Within strained cells' levels (r2SCAN, without spin-orbit coupling), Sb2Te3 (space group C2/m) (temperature: 600, bands: hse06, carriers: electrons, doping: 19) is found to have an electrons' deformation potential of 1.3 eV.

TlCuHfTe$_3$ (space group No. 11) (temperature: 600, bands: hse06, carriers: electrons, doping: 19) was studied in strained cells' levels (r2SCAN, without spin-orbit coupling), where its electrons' deformation potential equals 0.8 eV.

Within strained cells' levels (r2SCAN, without spin-orbit coupling), beta-gallium oxyhydroxide is found to have an electrons' deformation potential of 7.9 eV.

Within strained cells' levels (r2SCAN, without spin-orbit coupling), Mg$_2$CdS$_3$ (space group No. 36) (temperature: 600, bands: hse06, carriers: electrons, doping: 19) is found to have an electrons' deformation potential of 3.2 eV.

Within strained cells' levels (r2SCAN, without spin-orbit coupling), antifluorite magnesium germanide (temperature: 600, bands: hse06, carriers: electrons, doping: 19) is found to have an electrons' deformation potential of 2.7 eV.